Calculated properties

intermetallic Ca5MgPd6 [Immm, No. 71] by r²SCAN => mean Bader charge on calcium atoms 1.33 e, mean Bader charge on magnesium atoms 1.55 e, mean Bader charge on palladium atoms -1.36 e
SrCr2(P2O7)2 [P-1] by r2SCAN+U => mean Bader charge on strontium atoms 1.72 e, mean Bader charge on chromium atoms 2.01 e, mean Bader charge on phosphorus atoms 3.89 e, mean Bader charge on oxygen atoms -1.52 e
thallium copper ruthenium fluoride (Tl2Cu3RuF12) [C2/m, No. 12] by r2SCAN+U => mean Bader charge on thallium atoms 0.92 e, mean Bader charge on copper atoms 1.46 e, mean Bader charge on ruthenium atoms 2.19 e, mean Bader charge on fluorine atoms -0.70 e
intermetallic Nb6MnRu [I4/mmm, No. 139] by r²SCAN => mean Bader charge on niobium atoms 0.28 e, mean Bader charge on manganese atoms -0.24 e, mean Bader charge on ruthenium atoms -1.44 e
scandium tin germanide (Sc5SnGe2) [I4/mcm, No. 140] by r²SCAN => mean Bader charge on scandium atoms 1.35 e, mean Bader charge on tin atoms -2.37 e, mean Bader charge on germanium atoms -2.07 e
sodium chromium fluoride (Na2CrF4) [P21/c, No. 14] by r2SCAN+U => mean Bader charge on sodium atoms 0.90 e, mean Bader charge on chromium atoms 1.56 e, mean Bader charge on fluorine atoms -0.84 e
Ca2SnGeN4 [Pmn21, No. 31] by r²SCAN => mean Bader charge on calcium atoms 1.48 e, mean Bader charge on tin atoms 1.93 e, mean Bader charge on germanium atoms 2.01 e, mean Bader charge on nitrogen atoms -1.72 e
potassium thallium gallium iodide (K2TlGaI4) [P2/m, No. 10] by r2SCAN+rVV10 => mean Bader charge on potassium atoms 0.82 e, mean Bader charge on thallium atoms 0.59 e, mean Bader charge on gallium atoms 0.59 e, mean Bader charge on iodine atoms -0.70 e
intermetallic Sc3Cu4Ga4 [Immm, No. 71] by r²SCAN => mean Bader charge on scandium atoms 1.56 e, mean Bader charge on copper atoms -0.49 e, mean Bader charge on gallium atoms -0.68 e
Ba2LaBiO6 [I4/m] by r²SCAN => mean Bader charge on barium atoms 1.59 e, mean Bader charge on lanthanum atoms 2.10 e, mean Bader charge on bismuth atoms 2.57 e, mean Bader charge on oxygen atoms -1.31 e
Sc2ZrNiCu2In3 [Amm2, No. 38] by r²SCAN => mean Bader charge on scandium atoms 1.53 e, mean Bader charge on zirconium atoms 1.44 e, mean Bader charge on nickel atoms -0.91 e, mean Bader charge on copper atoms -1.21 e, mean Bader charge on indium atoms -0.39 e
intermetallic Ba3Rh4Ga4 [I-43m, No. 217] by r²SCAN => mean Bader charge on barium atoms 1.18 e, mean Bader charge on rhodium atoms -0.86 e, mean Bader charge on gallium atoms -0.02 e
Ca2Rh5Ga2Sn [P4/mbm] by r²SCAN => mean Bader charge on calcium atoms 1.36 e, mean Bader charge on rhodium atoms -0.78 e, mean Bader charge on gallium atoms 0.31 e, mean Bader charge on tin atoms 0.56 e
Zr4Co4Ge7 [I4/mmm] by r²SCAN => mean Bader charge on zirconium atoms 1.41 e, mean Bader charge on cobalt atoms -0.26 e, mean Bader charge on germanium atoms -0.66 e
La5ZnGe2 [I4/mcm] by r²SCAN => mean Bader charge on lanthanum atoms 1.00 e, mean Bader charge on zinc atoms -1.73 e, mean Bader charge on germanium atoms -1.63 e
Ca3TeS2 [P-3m1, No. 164] by r2SCAN+rVV10 => mean Bader charge on calcium atoms 1.50 e, mean Bader charge on tellurium atoms -1.43 e, mean Bader charge on sulfur atoms -1.53 e
mercury aluminum sulfide (HgAl2S4) [Fd-3m, No. 227] by r²SCAN => mean Bader charge on mercury atoms 0.61 e, mean Bader charge on aluminum atoms 2.36 e, mean Bader charge on sulfur atoms -1.33 e
MnPd5In2 [Fmmm] by r²SCAN => mean Bader charge on manganese atoms 0.89 e, mean Bader charge on palladium atoms -0.44 e, mean Bader charge on indium atoms 0.67 e
titanium chromium arsenide (TiCrAs) [Pnma, No. 62] by r²SCAN => mean Bader charge on titanium atoms 1.26 e, mean Bader charge on chromium atoms 0.41 e, mean Bader charge on arsenic atoms -1.67 e
intermetallic V6W3Mo [P21/m, No. 11] by r²SCAN => mean Bader charge on vanadium atoms 0.60 e, mean Bader charge on tungsten atoms -0.93 e, mean Bader charge on molybdenum atoms -0.79 e
Tl2MnCr2Te6 [C2/m] by r2SCAN+rVV10 => mean Bader charge on thallium atoms 0.47 e, mean Bader charge on manganese atoms 0.92 e, mean Bader charge on chromium atoms 1.01 e, mean Bader charge on tellurium atoms -0.65 e
Y2RhAuC [P4/mmm] by r²SCAN => mean Bader charge on yttrium atoms 1.80 e, mean Bader charge on rhodium atoms -0.54 e, mean Bader charge on gold atoms -1.58 e, mean Bader charge on carbon atoms -1.49 e
FeH10C8O12 [P-1, No. 2] by r2SCAN+U+rVV10 => mean Bader charge on iron atoms 1.59 e, mean Bader charge on hydrogen atoms 0.65 e, mean Bader charge on carbon atoms 0.88 e, mean Bader charge on oxygen atoms -1.26 e
AgAuBr4 [C2/c] by r2SCAN+rVV10 => mean Bader charge on silver atoms 0.53 e, mean Bader charge on gold atoms 0.54 e, mean Bader charge on bromine atoms -0.27 e